Computed values

crystal & space group & theory & enthalpy of formation [eV/atom] \\
\hline
GaHg2AgTe4 & I-42m, tetragonal & HSE06+D3 & -0.25 \\